Computed values

orthorhombic Al2As6GaIn3 [Pmm2, No. 25]; PET-OMAD-S (machine-learned potential); cell volume V: 305.0 Å³; number of atoms in the cell: 12
rutile-type O2Si; PET-MAD-S 1.6+D3(BJ) (machine-learned potential); cell volume V: 46.37 Å³; number of atoms in the cell: 6; volume per atom: 7.728 Å³